crystal  symmetry  case  theory  remark  result  experiment
Br4GeLiNa  Imma  -  r2SCAN+rVV10  -  ⟨q_Bader⟩(Na) 0.87 e; ⟨q_Bader⟩(Li) 0.90 e; ⟨q_Bader⟩(Ge) 1.02 e; ⟨q_Bader⟩(Br) -0.70 e  -
Al4Ni15Pd  P4/mmm  -  DFT-r2SCAN  -  distance between the nearest nickel and aluminum atoms 2.48 Å; d_NN(Ni–Ni) 2.49 Å; distance between the nearest nickel and palladium atoms 2.51 Å  -
B20 AlPt  P213  (111) biaxial strain, ε = -0.8%  CHGNet 0.3.0 (machine-learned potential)  -  min. optical phonon freq. at Γ (imag. as negative) 54.58 cm^-1  -
V5Mo4Rh  P4/mmm  (110) surface, 6.4 Å film  HSE12  doubtful  density of states within about 0.2 eV of the Fermi energy 0.693 states/eV per atom  -
C4Nb5Ti  C2/m  -  DFT-r2SCAN  -  transition temperature T_c calculated with μ* set to 0.10 0.45 K; transition temperature T_c calculated with μ* set to 0.16 0.00 K  -
C10H8N4O2  P21/c  -  r2SCAN+rVV10 shifted to the HSE06 gap  -  n(0) 2.04; high-frequency relative permittivity 4.18; n(589 nm) 2.49; static electronic birefringence 0.900; birefringence (λ = 589 nm) 1.541; energy at which direct absorption first reaches 1 per micrometre 2.32 eV  -
CaMg2PAs  P3m1  -  TASK  -  m_h* (harmonic average over directions) 0.406 m₀  -
NbO  Pm-3m  Ga substituting for Nb, 1 in 12  DFT-HSE06  -  density of states within about 0.4 eV of the Fermi energy 0.224 states/eV per atom  -
AgIrO4  P-1  -  DFT-r2SCAN  -  rigidity modulus 37.0 GPa; elastic modulus 98.1 GPa; Poisson's ratio 0.32; ρ_calc 8.23 g/cc; K 77.5 GPa; universal anisotropic index 2.2  -
BaS4SnSr2  Imma  -  r2SCAN+rVV10  -  elastic stiffness constant C11 92.2 GPa; elastic stiffness constant C12 49.4 GPa; elastic stiffness constant C13 18.9 GPa; elastic stiffness constant C22 92.2 GPa; elastic stiffness constant C23 19.0 GPa; elastic stiffness constant C33 124 GPa  -
Br6RbTiTl2  P-1  -  r2SCAN+U+rVV10  -  n-type DOS effective mass 3.1 m₀; N_C (300 K) 1.4e+20 per cm³; energy separation to the next conduction band of the same spin 0.02 eV; energy of the opposite-spin conduction band minimum above the CBM 0.65 eV; effective mass of a hole (m*_h) 2.9 m₀; effective hole mass for density of states calculations 2.0 m₀  -
B2CsO6Ta  Pmn21  -  DFT-r2SCAN  signs depend on the cell's orientation  ionic Pockels tensor component r33^ion -1.73 pm/V; ionic Pockels tensor component r13^ion 1.26 pm/V; ionic Pockels tensor component r51^ion -0.85 pm/V; ionic Pockels tensor component r42^ion 0.54 pm/V; ionic Pockels tensor component r23^ion 0.20 pm/V  -
LaMg2Pd2  I4/mmm  -  DFT-r2SCAN  -  V_zz(La) 6.24 ×10²¹ V/m²; La quadrupolar asymmetry parameter η_Q 0.00; absolute value of eQV_zz/h at the lanthanum nucleus 31.1 MHz; highest pure quadrupole resonance frequency of lanthanum 6.66 MHz; V_zz(Mg) -0.14 ×10²¹ V/m²; Mg quadrupolar asymmetry parameter η_Q 0.00  -
IrRu4Sc5  P4/mmm  -  DFT-r2SCAN  -  D(E_F) with spin-orbit interaction 0.60 per eV per atom; cohesive energy with SOC 5.76 eV per atom  -
AgF5Zn  C2/c  -  DFT-HSE06  -  calculated minimum direct band gap 1.86 eV; calculated band-gap energy (incl. SOC) 1.49 eV  -
BeP2  I41/amd  -  DFT-r2SCAN  -  ρ_calc 2.51 g/cc; formation energy with respect to competing phases 63 meV per atom; atomisation energy per atom 3.86 eV per atom  BeP2 (phase not stated): density 2.49 g/cm³